Computed values

Calculations on the (110) surface of Mg3Sc4Ru (P4/mmm) (11.4 Å film) with PET-OMat-S (machine-learned potential) yield an E_surf of 1.12 J/m². With DFT (r2SCAN), we obtain for the (110) surface of InNi5Sc12 (No. 71) (non-spin-polarized) an E_surf of 1.39 J/m². With r2SCAN+rVV10, we obtain for the (120) surface of Ag8Li2Mg5Pb5S20 (No. 82) an E_surf of 0.52 J/m². Calculations on the (10-11) surface of Ti2InN (P63/mmc) with DFT (r2SCAN) yield an E_surf of 1.69 J/m². With DFT (r2SCAN), we obtain for the (101) surface of As3Ge2Mg2P (No. 5) an E_surf of 0.73 J/m². With PET-OMat-S (machine-learned potential), we obtain for the (110) surface of Rh2NiSn (Fm-3m) (6.5 Å film) an E_surf of 1.43 J/m². Calculations on the (100) surface of Pt2B (P42/mnm) with DFT (r2SCAN) yield an E_surf of 1.32 J/m². Calculations on the (100) surface of BaBiCsO6Te (No. 216) with DFT (r2SCAN) (remark: may be polar) yield an E_surf of 0.77 J/m². With r2SCAN+rVV10, we obtain for the (100) surface of Ba4InP4 (No. 137) (outermost layer Ba (out of BaP), subsurface P (out of BaP) and Ba2InP2) an E_surf of 0.70 J/m². With DFT (r2SCAN), we obtain for the (10-11) surface of AlFe4Si3 (No. 146) an E_surf of 2.02 J/m². With DFT (r2SCAN), we obtain for the (331) surface of Mg3MnS4 (P-43m) (remark: may be polar) an E_surf of 0.84 J/m². With DFT (PBEsol), we obtain for the (110) surface of ordered MgIn0.8Al0.2 (No. 123) (8.9 Å slab) an E_surf of 0.71 J/m². Calculations on the (100) surface of As4BGa3 (No. 31) with DFT (r2SCAN) yield an E_surf of 0.66 J/m². With DFT (r2SCAN), we obtain for the (111) surface of O4SiZn2 (No. 122) an E_surf of 1.35 J/m². Calculations on the (001) surface of ScHfZr2 (Pnma) (19.2 Å film) with hybrid DFT (HSE06) (remark: doubtful: it includes the strain energy of another functional's geometry) yield an E_surf of 1.85 J/m². With DFT (r2SCAN), we obtain for the (10-1) surface of FO2RbS (No. 11) (outermost layer S, subsurface 2 O) an E_surf of 0.15 J/m². With DFT (r2SCAN), we obtain for the (11-20) surface of Au3BaSi (No. 160) (10.1 Å slab) (remark: doubtful: the cells may differ in a second way, such as a distortion that only some of them made, so their differences needn't come from the stated change) an E_surf of 0.82 J/m². With DFT (r2SCAN), we obtain for the (11-20) surface of Ga3O7V (No. 160) (outermost layer GaO, subsurface O) an E_surf of 1.48 J/m². Calculations on the (0001) surface of O3SnZr (No. 148) with DFT (r2SCAN) yield an E_surf of 0.03 J/m². With HSE12s, we obtain for the (010) surface of Rh2Ti (No. 62) (8.2 Å slab) (remark: doubtful: it includes the strain energy of another functional's geometry) an E_surf of 2.42 J/m². With DFT (r2SCAN), we obtain for the (023) surface of N5Ta3 (No. 63) an E_surf of 1.29 J/m². With DFT (r2SCAN), we obtain for the (110) surface of AuO32Zr15 (No. 121) (remark: may be polar) an E_surf of 1.39 J/m². With DFT (r2SCAN), we obtain for the (21-31) surface of SrCo2Al9 (P6/mmm) (no spin) an E_surf of 1.50 J/m². Calculations on the (110) surface of monoclinic As2Zn (outermost layer 2 Zn, subsurface As) with DFT (r2SCAN) yield an E_surf of 0.45 J/m². With DFT (r2SCAN), we obtain for the (101) surface of O4TmV (No. 141) (outermost layer Tm, subsurface 2 O) an E_surf of 1.10 J/m². Calculations on the (0001) surface of C4MgOSi4 (No. 164) with r2SCAN+rVV10 (remark: may be polar) yield an E_surf of 3.50 J/m². With hybrid DFT (HSE06), we obtain for the (110) surface of Pd4Zn5Zr (No. 123) (4.3 Å slab) (remark: doubtful: it includes the strain energy of another functional's geometry) an E_surf of 1.29 J/m². With DFT (r2SCAN), we obtain for the (110) surface of Cu7ZnTa7TcN16 (C2/m) an E_surf of 1.35 J/m². With DFT (r2SCAN), we obtain for the (110) surface of HNb (No. 66) (outermost layer a half layer of Nb, subsurface NbH2) an E_surf of 2.35 J/m². With hybrid DFT (HSE06), we obtain for the (110) surface of AlIrTaTc (No. 216) (13.1 Å slab) (remark: doubtful: it includes the strain energy of another functional's geometry) an E_surf of 3.16 J/m². With DFT (r2SCAN), we obtain for the (100) surface of MgCu2-type BaRh2 (outermost layer a half layer of Rh, subsurface Ba) an E_surf of 0.99 J/m². With DFT (r2SCAN), we obtain for the (1-11) surface of Hf15O32V (No. 1) (remark: may be polar) an E_surf of 1.54 J/m².